{"formula": "Li4BO2I3", "sg": "P1, #1", "xc": "DFT (PBE)", "unit-cell volume (20 atoms) [Å³]": 534.2, "volume per atom [Å³]": 26.71}
{"formula": "ZrFe2PbO6", "sg": "R32, #155", "xc": "r2SCAN meta-GGA", "volume of the unit cell (hexagonal axes) [Å³]": 352.2, "number of formula units Z": 3}
{"formula": "CaSr3N2H2", "sg": "R-3m, #166", "xc": "r2SCAN meta-GGA", "conventional cell volume (hexagonal axes) [Å³]": 906.2, "number of formula units Z": 6}
{"formula": "Sn2Hf", "sg": "Cmcm, #63", "xc": "r2SCAN meta-GGA", "unit cell volume (Z = 4) [Å³]": 271.9, "volume per atom [Å³]": 22.66}
{"formula": "ZnMg4Se5", "sg": "R-3m, #166", "xc": "DFT-LDA", "unit cell volume (hexagonal axes) [Å³]": 591.5, "number of formula units Z": 3}
{"formula": "BaHgS2", "sg": "R-3m", "xc": "DFT (PBEsol)", "cell volume V (hexagonal axes, Z = 3) [Å³]": 453.4}
{"formula": "MoWTa4", "sg": "P4/mmm, #123", "xc": "r2SCAN meta-GGA", "unit cell volume [Å³]": 103.1, "number of formula units Z": 1}
{"formula": "C10H12P2", "sg": "P-1, #2", "xc": "PET-OMat-S+D3(BJ) (machine-learned potential)", "remark": "doubtful: it relaxed to a cell whose proportions differ from the given one's by over 8%", "volume of the unit cell [Å³]": 486.9, "number of atoms in the cell": 48}
{"formula": "Au2Pd3Hf", "sg": "Cmmm, #65", "xc": "BEEF-vdW", "cell volume [Å³]": 205.8, "number of formula units Z": 2, "volume per atom [Å³]": 17.15}
{"formula": "KSi2O4Cl", "sg": "R-3m, #166", "xc": "r2SCAN+rVV10", "unit-cell volume (hexagonal axes) [Å³]": 959.0, "number of atoms in the cell": 48, "volume per atom [Å³]": 19.98}
{"formula": "Hf3Ag", "sg": "Pm-3n", "xc": "PET-OMAD-S (machine-learned potential)", "unit cell volume (Z = 2) [Å³]": 160.5}
{"formula": "TaAlPb2O6", "sg": "P4/mmm, #123", "xc": "MS2", "conventional cell volume [Å³]": 121.6, "number of atoms in the cell": 10, "volume per atom [Å³]": 12.16}